{"compound": "zinc blende SiC", "system": "defect pair of H in an interstitial position and a substitutional P impurity at the Si site", "method": "r²SCAN", "metastable (+2/+1) double donor level above the valence band [eV]": 1.29, "metastable (+1/0) donor level above the valence band [eV]": 0.54}
{"compound": "cubic Sc₂O₃", "space_group": "Ia3̄", "system": "scandium–oxygen divacancy", "method": "HSE06", "remark": "the host may rearrange around v_O–v_Sc(+2)", "metastable (+2/+1) double donor level above the valence band [eV]": 1.62, "metastable (+2/+1) double donor level below the conduction band [eV]": 4.08}
{"compound": "hafnium zirconium oxide HfZrO₄", "space_group": "Pc", "system": "defect pair of an O interstitial and a substitutional Si impurity at the Hf site, ordered alloy", "method": "PBE0", "metastable (+2/+1) double donor level above the valence band [eV]": 1.67, "metastable (+1/0) donor level above the valence band [eV]": 1.60}
{"compound": "bixbyite In2O3", "space_group": "Ia-3", "system": "C on O's site next to Mo on In's site", "method": "r²SCAN", "remark": "C_O–Mo_In(+6) has rearranged away from the named sites; C_O–Mo_In(+6) may not be converged; the host may rearrange around C_O–Mo_In(+6); a level of C_O–Mo_In may be missing", "metastable (+7/+6) transition level above the valence band [eV]": -0.23, "metastable (+6/+5) transition level above the valence band [eV]": 0.71}
{"compound": "monoclinic HfO₂", "system": "defect pair of a substitutional Sn impurity at the Hf site and a substitutional C impurity at the O site", "method": "PBE0", "metastable (−1/−2) double acceptor level above the valence band [eV]": 3.39}
{"compound": "A-La₂O₃", "system": "defect pair of a substitutional Y impurity at the La site and a substitutional N impurity at the O site", "method": "PBE0", "metastable (+1/0) donor level above the valence band [eV]": 2.42}
{"compound": "InGaZnO4", "space_group": "P2/m", "system": "Si on Ga's site next to a vacancy of In, an ordered alloy", "method": "r²SCAN", "remark": "Si_Ga–v_In(+1) can rearrange into a lower defect; the host may rearrange around Si_Ga–v_In(+1); Si_Ga–v_In(0) can rearrange into a lower defect; Si_Ga–v_In can rearrange into a lower defect", "metastable (+1/0) donor level above the valence band [eV]": -0.16}
{"compound": "cubic CaF₂", "system": "defect pair of a substitutional Y impurity at the Ca site and a substitutional Na impurity at the Ca site", "method": "r²SCAN", "metastable (0/−1) acceptor level above the valence band [eV]": 8.11}
{"compound": "Si₂N₂O", "space_group": "Cmc2₁", "system": "defect pair of H in an interstitial position and a N vacancy", "method": "HSE06", "remark": "v_N–H_i can rearrange into a lower defect", "metastable (+2/+1) double donor level above the valence band [eV]": 2.50, "metastable (+2/+1) double donor level below the conduction band [eV]": 4.11, "metastable (−1/−2) double acceptor level above the valence band [eV]": 4.66, "metastable (−1/−2) double acceptor level below the conduction band [eV]": 1.95}
{"compound": "monoclinic ZrO2", "space_group": "P21/c", "system": "C on O's site next to N on O's site", "method": "HSE06", "remark": "a level of C_O–N_O may be missing", "metastable (+5/+4) transition level above the valence band [eV]": 3.65, "metastable (+5/+4) transition level below the conduction band [eV]": 1.56, "metastable (+4/+3) transition level above the valence band [eV]": 1.36, "metastable (+4/+3) transition level below the conduction band [eV]": 3.85, "metastable (+1/0) donor level above the valence band [eV]": 3.77, "metastable (+1/0) donor level below the conduction band [eV]": 1.44}
{"compound": "wurtzite AlN", "space_group": "P63mc", "system": "Be on Al's site next to Be on Al's site", "method": "PBE0", "metastable (0/−1) acceptor level above the valence band [eV]": 1.25}
{"compound": "cubic Y2O3", "space_group": "Ia-3", "system": "Ge on Y's site next to interstitial H", "method": "r²SCAN", "remark": "some electrons of Ge_Y–H_i(-4) may be the host's own", "metastable (−3/−4) transition level above the valence band [eV]": 4.76}
{"compound": "zinc blende GaAs", "system": "defect pair of a substitutional Te impurity at the As site and a substitutional Sn impurity at the Ga site", "method": "HSE06", "metastable (+2/+1) double donor level above the valence band [eV]": 1.32, "metastable (+2/+1) double donor level below the conduction band [eV]": 0.03, "metastable (+1/0) donor level above the valence band [eV]": 0.96, "metastable (+1/0) donor level below the conduction band [eV]": 0.39}
{"compound": "α-Al₂O₃", "system": "defect pair of an O interstitial and H in an interstitial position", "method": "HSE06", "remark": "the host may rearrange around H_i–O_i(-3)", "metastable (−2/−3) triple acceptor level above the valence band [eV]": 5.17, "metastable (−2/−3) triple acceptor level below the conduction band [eV]": 2.93}
{"compound": "monoclinic Ga₂O₃", "system": "defect pair of a substitutional Ti impurity at the Ga site and a substitutional S impurity at the O site", "method": "r²SCAN", "remark": "S_O–Ti_Ga(+5) may not be converged", "metastable (+5/+4) transition level above the valence band [eV]": 0.42}